When La8Sb2SeS5 in Fmmm, No. 69 is calculated with DFT-PBEsol, the unit cell volume is 1741 Å³ and the number of formula units Z is 4.
When Ba2PtCuSb2 in P-6m2, No. 187 is calculated with DFT (LDA), the volume of the unit cell is 166.3 Å³ and the number of formula units Z is 1.
We ran DFT (r2SCAN) on Cu3ScAl2SiSe8 in P-4, No. 81 and found that its conventional cell volume is 344.4 Å³ and its number of atoms in the cell is 15.
When Fr2Te in Pnma is calculated with r2SCAN+rVV10, the unit cell volume is 623.5 Å³ and the number of formula units Z is 4.
We ran r2SCAN+rVV10 on CsRb2PuI8 in P2/m, No. 10 and found that its unit-cell volume is 521.2 Å³, its number of atoms in the cell is 12 and its volume per atom is 43.43 Å³.
When Cd4LaY in F-43m, No. 216 is calculated with DFT-PBEsol, the conventional cell volume (Z = 4) is 576.3 Å³.
When Tl3AsSe3 (thallium arsenic selenide) in R3m, No. 160 is calculated with MACE-MPA-0 (machine-learned potential), the conventional cell volume (hexagonal axes) is 666.4 Å³, the number of atoms in the cell is 21 and the volume per atom is 31.73 Å³.
We ran DFT (r2SCAN) on Mo8RuZn in C2/m, No. 12 and found that its cell volume is 1838 Å³ and its number of formula units Z is 12.
We ran SevenNet-l3i5 (machine-learned potential) on LaZrO2 in R-3m and found that its volume of the conventional unit cell (hexagonal axes, 12 atoms) is 179.6 Å³ and its volume per atom is 14.97 Å³.
We ran hybrid DFT (HSE06) on TaTiW2Mo2 in I4/mmm and found that its cell volume (Z = 4) is 381.1 Å³.
When trigonal tellurium in P3_121, No. 152 is calculated with DFT-PBE, the volume of the unit cell is 104.4 Å³ and the number of atoms in the cell is 3.
When rock-salt PbSe in Fm-3m is calculated with DFT (LDA), the volume of the unit cell is 219.8 Å³, the number of formula units Z is 4 and the volume per atom is 27.47 Å³.
When CsBa6HfRu4O18 in P3m1, No. 156 is calculated with r2SCAN+rVV10, the cell volume (Z = 1) is 457.8 Å³.
We ran r2SCAN+rVV10 on La4Te3 in I-43d, No. 220 and found that its volume of the conventional unit cell is 882.3 Å³ and its number of atoms in the cell is 28.
We ran PET-OMat-S (machine-learned potential) on Nb4W2Mo3 in P-3m1, No. 164 and found that its conventional cell volume is 152.0 Å³, its number of formula units Z is 1 and its volume per atom is 16.89 Å³.
We ran PET-OMat-S (machine-learned potential) on TiRhCoPb in R3m and found that its conventional cell volume (hexagonal axes) is 192.1 Å³ and its number of formula units Z is 3.
We ran DFT (r2SCAN) on L12 trinickel silicide and found that its conventional cell volume is 41.52 Å³ and its number of atoms in the cell is 4.
When WGe2 (tungsten digermanide) in I4/mmm, No. 139 is calculated with BEEF-vdW, the unit cell volume is 92.87 Å³ and the number of atoms in the cell is 6.
When AuCu3-type ThSn3 is calculated with DFT (r2SCAN), the unit cell volume (4 atoms) is 106.8 Å³.
When Pb12Ti11TcO35F in Fmm2, No. 42 is calculated with HSEsol, the cell volume is 2988 Å³ and the number of atoms in the cell is 240.
When Hf2V in P-3m1, No. 164 is calculated with DFT-PBEsol, the cell volume V is 115.4 Å³ and the number of atoms in the cell is 6.
When BaCu3F9 in Amm2, No. 38 is calculated with DFT (r2SCAN), the unit cell volume (26 atoms) is 357.2 Å³.
We ran vdW-DF3-opt2 on HfZrAu2 in P4mm and found that its unit cell volume is 77.46 Å³ and its number of atoms in the cell is 4.
When Fe2Rh6B in Fm-3m is calculated with DFT (r2SCAN), the volume of the conventional unit cell is 471.8 Å³ and the number of atoms in the cell is 36.